Compound; Symmetry; Functional; Remark; Result
Hf₃TiSn₂; Fmm2; rev-vdW-DF2; -; "unit cell volume 523.1 Å³; number of formula units Z 4"
ruthenium metal; Fm3̄m; AM05; -; unit cell volume (4 atoms) 53.20 Å³
Cs2SrSnO4; I-4; HSE; -; unit cell volume (Z = 2) 382.1 Å³
B2 ScRh; -; LAK; -; "unit cell volume 34.67 Å³; number of atoms in the cell 2"
orthorhombic CsSnBr3; Pnma; r2SCAN+rVV10; -; "unit cell volume 759.0 Å³; number of formula units Z 4"
In₃Ga₂As₂P₃; R3m; HSE; -; "unit cell volume (hexagonal axes) 738.2 Å³; number of formula units Z 3"
Ba2ZnPb; Fm-3m; HSE; -; "unit cell volume (16 atoms) 604.1 Å³; volume per atom 37.75 Å³"
fcc metallic lead; -; EAM (force field); -; "unit cell volume (4 atoms) 121.2 Å³; volume per atom 30.31 Å³"
N₂H₈ThW₆S₂₀Br₈Cl₆; P1̄; HSE06+D3; -; "unit cell volume (Z = 1) 1095 Å³; volume per atom 21.48 Å³"
Th₂Pd₂S; I4/mmm; r2SCAN+rVV10; -; unit cell volume (Z = 4) 439.0 Å³
Be₂Al₂O₅; C222₁; HSE; -; unit cell volume (36 atoms) 285.1 Å³
iron arsenide; F4̄3m; LDA; -; unit cell volume (8 atoms) 134.1 Å³
Ga₂BN₂P; Imm2; r2SCAN+rVV10; -; "unit cell volume 138.8 Å³; number of atoms in the cell 12; volume per atom 11.57 Å³"
NbTiGe2Si2; F222; MACE-MPA-0 (machine-learned potential); -; "unit cell volume 367.2 Å³; number of atoms in the cell 24; volume per atom 15.30 Å³"
TiPdZnAl; F-43m; r2SCAN+SOC; -; "unit cell volume 237.3 Å³; number of formula units Z 4"
Ca5Au5Zn2; C2/m; r²SCAN; -; unit cell volume (Z = 2) 567.8 Å³
V10Si6C; P-31m; PET-MAD-S 1.6 (machine-learned potential); -; "unit cell volume 209.2 Å³; number of atoms in the cell 17"
MnFe3Co; I4mm; r²SCAN; doubtful; unit cell volume (10 atoms) 120.3 Å³
Na2AgO2; Immm; r²SCAN; -; "unit cell volume 146.4 Å³; number of formula units Z 2"
TiPd₄Zn₃; I4/mmm; r²SCAN; -; "unit cell volume 228.3 Å³; number of formula units Z 2"
CsHgPO4; Pnma; r²SCAN; -; unit cell volume (28 atoms) 503.2 Å³
TaWZr₂C₄; R3̄m; r²SCAN; -; "unit cell volume (hexagonal axes) 282.3 Å³; number of formula units Z 3"
CrNpO₆; P4₂/m; r2SCAN+U; -; "unit cell volume (Z = 2) 278.6 Å³; volume per atom 17.41 Å³"
MgCuZn₄O₆; P3m1; GGA-PBE; -; unit cell volume (12 atoms) 147.2 Å³
L10 PtCd; -; r²SCAN; -; "unit cell volume 34.02 Å³; number of atoms in the cell 2"
V₂SiS₄; Fd3̄m; r²SCAN; -; unit cell volume (56 atoms) 986.7 Å³
BaSr; Pmmn; r²SCAN; -; unit cell volume (4 atoms) 245.1 Å³
KNb(AsO₄)₂; C2/m; r2SCAN+rVV10; -; unit cell volume (Z = 2) 364.3 Å³
CaRu2Si2; I4/mmm; r²SCAN; -; unit cell volume (10 atoms) 168.6 Å³
hexagonal Sc₃In; -; rVV10; -; "unit cell volume 185.8 Å³; number of atoms in the cell 8"
CaY₂In; P4/mmm; r²SCAN; -; unit cell volume (4 atoms) 118.9 Å³
K2Ga2Te3; C2/m; r2SCAN+rVV10; -; "unit cell volume 945.6 Å³; number of formula units Z 4"